Calculated properties

| Crystal | Symmetry | Case | Method | Result |
|---|---|---|---|---|
| TaGaF₆ (tantalum gallium fluoride) | Fm3̄m | - | GGA-PBEsol | lowest ω_opt(Γ) (< 0 if imaginary) -33.41 cm⁻¹; ⟨ε∞⟩ 2.163; zero-frequency electronic refractive index (directional average) 1.471; refractive index difference ne − no 0.000 |
| MgVGe (magnesium vanadium germanide) | P4/nmm | at 4 GPa | HSEsol | lowest ω_opt(Γ) (< 0 if imaginary) 136.2 cm⁻¹ |
| intermetallic Ba₂PdCu | R3m | - | GGA-PBEsol | lowest ω_opt(Γ) (< 0 if imaginary) 51.84 cm⁻¹; phonon-limited in-plane resistivity ρab at room temperature 36.19 micro-ohm cm; c-axis electron-phonon resistivity at room temperature 39.96 micro-ohm cm; electron-phonon coupling constant λ 0.358; electronic mean free path ℓ at room temperature 5.511 nm |
| CoPd₇B₄ (cobalt palladium boride) | Amm2 | - | PET-OMat-S (machine-learned potential) | lowest ω_opt(Γ) (< 0 if imaginary) -87.06 cm⁻¹ |